DFT results

RPA@r2SCAN predicts that monoclinic Al2BNP2 (Cm, #8) has a formation energy of -0.70 eV per atom.